Simulation summary

* V$_{2}$CrIr$_{2}$CuGa$_{2}$ [P-4m2]: r²SCAN (remark: doubtful: it includes the strain energy of another functional's geometry) ΔE$_{f}$ -0.37 eV/atom
* RbAgNpSe$_{3}$ [Cmcm]: r²SCAN+rVV10 valence-band separation E$_{v1}$ − E$_{v2}$ within the VBM spin channel 0.02 eV
* Sc4ZnGaAl2 [R-3m]: r²SCAN Zn-site V$_{zz}$ 0.15 ×10²¹ V/m², quadrupole asymmetry parameter for zinc 0.00, modulus of the zinc nuclear quadrupole coupling e²Qq/h 0.453 MHz, maximum zinc nuclear quadrupole resonance (NQR) frequency 0.136 MHz, Ga-site V$_{zz}$ -0.24 ×10²¹ V/m², quadrupole asymmetry parameter for gallium 0.00
* Ta5Pd2 [I4/mmm], +2.4% biaxial strain in the (001) plane: r²SCAN volume 17.4 Å³/atom
* BeMg$_{3}$S$_{4}$ [I-42m]: HSE03 computed direct band gap 4.310 eV, harmonic average of the effective mass of holes over crystal directions 0.640 m₀
* Ca$_{3}$ZnO$_{4}$ [Pm]: GGA-PBEsol volume 14.9 Å³/atom
* N$_{2}$S$_{3}$Cl$_{2}$ [P2$_{1}$]: r²SCAN+rVV10 electron density-of-states effective mass 3.2 m₀, N$_{C}$ (300 K) 1.5e+20 cm^-3, energy offset of the second conduction band from the first 0.04 eV, hole effective mass m$_{h}$* 2.4 m₀, hole density-of-states effective mass 3.2 m₀, 300 K effective density of valence-band states N$_{V}$ 1.4e+20 cm^-3
* Ba$_{3}$ZrNb$_{2}$O$_{9}$ [P-3m1]: HSE computed band-gap energy 0.00 eV